Calculated properties

strained cells' levels (r2SCAN, without spin-orbit coupling) predicts that NaZn2GaTe4 (space group I-42m) (temperature: 300, bands: hse06, carriers: holes, doping: 19) has a hole deformation potential Ξh of 1.1 eV.

strained cells' levels (r2SCAN, without spin-orbit coupling) gives Na2MgSi (space group F-43m) a hole deformation potential Ξh of 1.4 eV.